With DFT-PBEsol, we obtain for ScSn2TaO6 (Amm2) a softest optical mode frequency at q = 0 (negative if unstable) of 62.77 cm-1, an orientationally averaged electronic relative permittivity εr,∞ of 6.217, an orientation-averaged linear thermal expansion coefficient αL(300 K) of 3.991 ×10⁻⁶ K⁻¹, a Grüneisen parameter at 300 K of 0.529, a CP(T = 300 K) of 203.8 J/(mol K) and a third-law entropy at 298.15 K of 245.2 J/(mol K).